Simulation summary

With PET-OMAD-S (machine-learned potential), we obtain for TaAs (space group I41md) a lowest optical-branch frequency at the BZ center (negative for an imaginary mode) of 120.8 cm⁻¹, a coefficient of linear expansion at room temperature averaged over the three principal axes of 6.690 ×10⁻⁶ K⁻¹, a Grüneisen coefficient at a temperature of 300 K of 1.573, a heat capacity C_p at room temperature of 46.86 J/(mol K) and a 298.15 K entropy of 61.64 J/(mol K).
Calculations on SrAs (space group P-62m) with PET-OMAD-S (machine-learned potential) yield a lowest optical-branch frequency at the BZ center (negative for an imaginary mode) of 85.80 cm⁻¹, a coefficient of linear expansion at room temperature averaged over the three principal axes of 15.71 ×10⁻⁶ K⁻¹, a Grüneisen coefficient at a temperature of 300 K of 1.428, a heat capacity C_p at room temperature of 49.34 J/(mol K) and a 298.15 K entropy of 80.94 J/(mol K).
Calculations on CaRu2Ge2 (space group I4/mmm) with PET-OMAD-S (machine-learned potential) yield a lowest optical-branch frequency at the BZ center (negative for an imaginary mode) of 123.9 cm⁻¹, a coefficient of linear expansion at room temperature averaged over the three principal axes of 10.75 ×10⁻⁶ K⁻¹, a Grüneisen coefficient at a temperature of 300 K of 1.608, a heat capacity C_p at room temperature of 117.95 J/(mol K) and a 298.15 K entropy of 156.20 J/(mol K).
With PET-OMAD-S (machine-learned potential), we obtain for ordered W0.25Mo0.75 (space group P4/mmm) a lowest optical-branch frequency at the BZ center (negative for an imaginary mode) of 132.4 cm⁻¹, a coefficient of linear expansion at room temperature averaged over the three principal axes of 5.382 ×10⁻⁶ K⁻¹, a linear thermal expansivity normal to the c-axis at room temperature of 5.351 ×10⁻⁶ K⁻¹, a linear thermal expansion coefficient parallel to the c axis at room temperature of 5.445 ×10⁻⁶ K⁻¹, a Grüneisen coefficient at a temperature of 300 K of 1.727 and a heat capacity C_p at room temperature of 23.55 J/(mol K).
With DFT-PBEsol, we obtain for MoP (space group I41md) a lowest optical-branch frequency at the BZ center (negative for an imaginary mode) of 151.8 cm⁻¹, a coefficient of linear expansion at room temperature averaged over the three principal axes of 5.370 ×10⁻⁶ K⁻¹, a Grüneisen coefficient at a temperature of 300 K of 1.513, a heat capacity C_p at room temperature of 43.56 J/(mol K) and a 298.15 K entropy of 43.68 J/(mol K).
With PET-OMAD-S (machine-learned potential), we obtain for SiSn (space group P-6m2) a lowest optical-branch frequency at the BZ center (negative for an imaginary mode) of 45.21 cm⁻¹, a coefficient of linear expansion at room temperature averaged over the three principal axes of 5.243 ×10⁻⁶ K⁻¹, a linear thermal expansivity normal to the c-axis at room temperature of 5.678 ×10⁻⁶ K⁻¹, a linear thermal expansion coefficient parallel to the c axis at room temperature of 4.373 ×10⁻⁶ K⁻¹, a Grüneisen coefficient at a temperature of 300 K of 0.646 and a heat capacity C_p at room temperature of 45.04 J/(mol K).
With PET-OMAD-S (machine-learned potential), we obtain for ordered Sc0.25In0.5Al0.25N (space group Cmmm) a lowest optical-branch frequency at the BZ center (negative for an imaginary mode) of 89.55 cm⁻¹, a coefficient of linear expansion at room temperature averaged over the three principal axes of 12.83 ×10⁻⁶ K⁻¹, a Grüneisen coefficient at a temperature of 300 K of 2.584, a heat capacity C_p at room temperature of 41.40 J/(mol K) and a 298.15 K entropy of 41.78 J/(mol K).
With PET-OMAD-S (machine-learned potential), we obtain for Heusler ZrNi2In a lowest optical-branch frequency at the BZ center (negative for an imaginary mode) of 109.4 cm⁻¹, a coefficient of linear expansion at room temperature averaged over the three principal axes of 13.55 ×10⁻⁶ K⁻¹, a Grüneisen coefficient at a temperature of 300 K of 2.226, a heat capacity C_p at room temperature of 98.28 J/(mol K) and a 298.15 K entropy of 147.76 J/(mol K).
Calculations on Hf2TiC3 (space group Immm) with DFT-PBEsol yield a lowest optical-branch frequency at the BZ center (negative for an imaginary mode) of 161.3 cm⁻¹, a coefficient of linear expansion at room temperature averaged over the three principal axes of 5.659 ×10⁻⁶ K⁻¹, a Grüneisen coefficient at a temperature of 300 K of 1.617, a heat capacity C_p at room temperature of 112.02 J/(mol K) and a 298.15 K entropy of 106.86 J/(mol K).
With PET-OMAD-S (machine-learned potential), we obtain for Li2AuSn (space group F-43m) a lowest optical-branch frequency at the BZ center (negative for an imaginary mode) of 115.5 cm⁻¹, a coefficient of linear expansion at room temperature averaged over the three principal axes of 21.03 ×10⁻⁶ K⁻¹, a Grüneisen coefficient at a temperature of 300 K of 1.756, a heat capacity C_p at room temperature of 93.88 J/(mol K) and a 298.15 K entropy of 135.80 J/(mol K).
With DFT-PBEsol, we obtain for IrO2 (space group P42/mnm) (at 3 GPa) a lowest optical-branch frequency at the BZ center (negative for an imaginary mode) of 165.3 cm⁻¹, a coefficient of linear expansion at room temperature averaged over the three principal axes of 2.404 ×10⁻⁶ K⁻¹, a Grüneisen coefficient at a temperature of 300 K of 0.807, a heat capacity C_p at room temperature of 52.20 J/(mol K) and a 298.15 K entropy of 49.11 J/(mol K). When IrO2 (P42/mnm) at ambient pressure is measured, the linear thermal expansion coefficient is 1.7 10⁻⁶/K (along c, 300 K) and the heat capacity is 57.3 J/(mol K) (298 K). When IrO2 (tetragonal, P42/mnm) at ambient pressure is measured, the standard entropy is 51 J/(mol K) (298 K).
Calculations on hexagonal close-packed lutetium (Lu) (pressurized to 1.5 GPa) with PET-OMAD-S (machine-learned potential) yield a lowest optical-branch frequency at the BZ center (negative for an imaginary mode) of 66.73 cm⁻¹, a coefficient of linear expansion at room temperature averaged over the three principal axes of 8.769 ×10⁻⁶ K⁻¹, a Grüneisen coefficient at a temperature of 300 K of 0.896, a heat capacity C_p at room temperature of 24.75 J/(mol K) and a 298.15 K entropy of 48.58 J/(mol K). As measured, Lu (P63/mmc) at ambient pressure has a standard entropy of 12.19 cal/(mol K) (298.15 K, heat-capacity calorimetry). As measured, Lu (hcp, P63/mmc) at ambient pressure has a Grüneisen parameter of 1.15. As measured, Lu (hexagonal close-packed, P63/mmc) at ambient pressure has a heat capacity of 27 J/(mol K) (273 K). As measured, Lu (hexagonal, P63/mmc) at ambient pressure has a linear thermal expansion coefficient of 9.9 10⁻⁶/K.